crystal; space group; method; total magnetic moment [μB/formula unit]
TaNb₃C₄; Cmmm; DFT (r2SCAN); 0.00
Ga2ZrO5; Cmcm; DFT (r2SCAN); 0.00